Ti8N7 (P-3m1)
functional: r2SCAN meta-GGA
relative width of the superconducting gap distribution on the Fermi surface (r2SCAN functional): 47 %
ξ0 (clean limit, r2SCAN): 89 nm
clean-limit London penetration depth (r2SCAN): 58 nm
r2SCAN-calculated λ × mean-squared phonon energy: 992 meV²
r2SCAN logarithmically averaged phonon energy ħω_log: 34.6 meV